Calculated properties

BaCu2O4 (space group P4/mnc); HSE06; unit cell volume (Z = 2) 221.8 Å³; volume per atom 15.84 Å³
Zn$_2$Ag$_2$Al (space group I4/mmm); r²SCAN+SOC; unit cell volume (10 atoms) 158.2 Å³
monoclinic tridymite (SiO$_2$) (space group Cc); PBE0; unit cell volume (144 atoms) 2215 Å³
CsPu$_3$F$_{10}$ (space group Cm); r2SCAN; unit cell volume (56 atoms) 909.4 Å³; volume per atom 16.24 Å³